Simulation summary

hexagonal boron nitride, at a temperature of 600 K | r2SCAN+rVV10 | median vg of heat-carrying phonons along the direction of lowest κ 2.3 km/s | median phonon scattering time for heat-carrying modes in the direction of poorest heat conduction 2.0 ps
FeMg7O16Si4 in P-1, No. 2, at a temperature of 600 K | r2SCAN+U | median speed of heat-carrying phonons along the highest-κ direction 3.2 km/s | median relaxation time τ of the heat carriers in the direction of maximum thermal conductivity 2.4 ps
SrCaB5O9Cl·H2O in P1, No. 1, at a temperature of 300 K | r²SCAN | median heat-carrier speed 2.3 km/s
BaMgO7Te2 in Ama2, No. 40, at a temperature of 600 K | r²SCAN | median speed of heat-carrying phonons along the highest-κ direction 2.3 km/s | median relaxation time τ of the heat carriers in the direction of maximum thermal conductivity 2.8 ps
CsVS2 in C2/c, at 600 K | r2SCAN+rVV10 | median vg of heat-carrying phonons along the direction of lowest κ 1.3 km/s | median phonon scattering time for heat-carrying modes in the direction of poorest heat conduction 4.8 ps
BCl6Sc4 in Pbam, No. 55, at a temperature of 300 K | r²SCAN | median vg of heat-carrying phonons along the direction of lowest κ 1.7 km/s | median phonon scattering time for heat-carrying modes in the direction of poorest heat conduction 21 ps
GeSSe in P21/c, No. 14, at a temperature of 600 K | r2SCAN+rVV10 | median vg of heat-carrying phonons along the direction of lowest κ 0.98 km/s | median phonon scattering time for heat-carrying modes in the direction of poorest heat conduction 9.2 ps
high-pressure clinoenstatite (magnesium metasilicate) in C2/c, No. 15, at a temperature of 300 K | r²SCAN | median speed of heat-carrying phonons along the highest-κ direction 4.2 km/s | median relaxation time τ of the heat carriers in the direction of maximum thermal conductivity 6.7 ps
H2O6P2RbV in Cmc21, No. 36, at a temperature of 300 K | r2SCAN+U | median vg of heat-carrying phonons along the direction of lowest κ 2.0 km/s | median phonon scattering time for heat-carrying modes in the direction of poorest heat conduction 8.1 ps
BaO6Ru2 in P-31m, No. 162, at a temperature of 600 K | r²SCAN | median vg of heat-carrying phonons along the direction of lowest κ 1.7 km/s | median phonon scattering time for heat-carrying modes in the direction of poorest heat conduction 5.2 ps
SrCrSi4O10 in P4/ncc, at 300 K | r2SCAN+U | median speed of heat-carrying phonons along the highest-κ direction 1.8 km/s
AuCe2OP2 in P-1, No. 2, at a temperature of 600 K | r²SCAN | median vg of heat-carrying phonons along the direction of lowest κ 1.3 km/s | median phonon scattering time for heat-carrying modes in the direction of poorest heat conduction 10 ps
graphite (carbon) in P63/mmc, No. 194, at a temperature of 600 K | r2SCAN+rVV10 | median speed of heat-carrying phonons along the highest-κ direction 8.6 km/s | median relaxation time τ of the heat carriers in the direction of maximum thermal conductivity 3.6 ps
CrSSe in P63mc, No. 186, at a temperature of 600 K | r2SCAN+rVV10 | median speed of heat-carrying phonons along the highest-κ direction 2.5 km/s | median relaxation time τ of the heat carriers in the direction of maximum thermal conductivity 12 ps
Ca3O6RhY in R-3c, No. 167, at a temperature of 300 K | r²SCAN | median vg of heat-carrying phonons along the direction of lowest κ 2.3 km/s | median phonon scattering time for heat-carrying modes in the direction of poorest heat conduction 3.4 ps
As2MnO4 in P42/mbc, No. 135, at a temperature of 300 K | r2SCAN+U | median vg of heat-carrying phonons along the direction of lowest κ 1.8 km/s | median phonon scattering time for heat-carrying modes in the direction of poorest heat conduction 11 ps
ordered MoTe0.5Se1.5 in P-6m2, No. 187, at a temperature of 300 K | r2SCAN+rVV10 | median vg of heat-carrying phonons along the direction of lowest κ 1.4 km/s | median phonon scattering time for heat-carrying modes in the direction of poorest heat conduction 130 ps
As2BaMg2O8 in R-3, No. 148, at a temperature of 600 K | r²SCAN | median speed of heat-carrying phonons along the highest-κ direction 2.0 km/s | median relaxation time τ of the heat carriers in the direction of maximum thermal conductivity 1.3 ps
trigonal Se in P3121, at 600 K | r2SCAN+rVV10 | median vg of heat-carrying phonons along the direction of lowest κ 0.97 km/s | median phonon scattering time for heat-carrying modes in the direction of poorest heat conduction 2.9 ps
SSeSn in C2/m, No. 12, at a temperature of 600 K | r2SCAN+rVV10 | median vg of heat-carrying phonons along the direction of lowest κ 1.3 km/s | median phonon scattering time for heat-carrying modes in the direction of poorest heat conduction 38 ps
B2Na3O6Sc in P21/c, No. 14, at a temperature of 300 K | r²SCAN | median vg of heat-carrying phonons along the direction of lowest κ 1.4 km/s
BaS4Sm2 in Pnma, No. 62, at a temperature of 600 K | r2SCAN+rVV10 | median vg of heat-carrying phonons along the direction of lowest κ 1.4 km/s | median phonon scattering time for heat-carrying modes in the direction of poorest heat conduction 9.0 ps
Mn2TeS6 in C2/m, at 600 K | r2SCAN+rVV10 | median vg of heat-carrying phonons along the direction of lowest κ 1.7 km/s | median phonon scattering time for heat-carrying modes in the direction of poorest heat conduction 21 ps
ordered Hg0.2Cd0.8S in R3m, No. 160, at a temperature of 300 K | r2SCAN+rVV10 | median vg of heat-carrying phonons along the direction of lowest κ 1.3 km/s | median phonon scattering time for heat-carrying modes in the direction of poorest heat conduction 15 ps
As3GeSi2 in C2/m, No. 12, at a temperature of 600 K | r2SCAN+rVV10 | median vg of heat-carrying phonons along the direction of lowest κ 0.86 km/s | median phonon scattering time for heat-carrying modes in the direction of poorest heat conduction 38 ps
CrO8RbS2 in P-3, No. 147, at a temperature of 600 K | r2SCAN+U | median heat-carrier speed 2.8 km/s | median τ of heat-carrying phonons 0.84 ps
CuFeAsO6 in C2/c, at 300 K | r2SCAN+U | median vg of heat-carrying phonons along the direction of lowest κ 2.0 km/s | median phonon scattering time for heat-carrying modes in the direction of poorest heat conduction 10 ps
BaSrCu2O4 in Amm2, at 600 K | r²SCAN | median vg of heat-carrying phonons along the direction of lowest κ 1.6 km/s | median phonon scattering time for heat-carrying modes in the direction of poorest heat conduction 2.9 ps
titanium trialuminide in I4/mmm, No. 139, at a temperature of 300 K | r²SCAN | median vg of heat-carrying phonons along the direction of lowest κ 3.2 km/s | median phonon scattering time for heat-carrying modes in the direction of poorest heat conduction 9.3 ps
AsPO5 in P212121, at 600 K | r²SCAN | median speed of heat-carrying phonons along the highest-κ direction 3.3 km/s | median relaxation time τ of the heat carriers in the direction of maximum thermal conductivity 3.8 ps
aluminum thiophosphate in I222, No. 23, at a temperature of 300 K | r2SCAN+rVV10 | median speed of heat-carrying phonons along the highest-κ direction 5.0 km/s | median relaxation time τ of the heat carriers in the direction of maximum thermal conductivity 3.7 ps
BiS3Sc in P21/m, No. 11, at a temperature of 600 K | r2SCAN+rVV10 | median speed of heat-carrying phonons along the highest-κ direction 1.6 km/s | median relaxation time τ of the heat carriers in the direction of maximum thermal conductivity 4.0 ps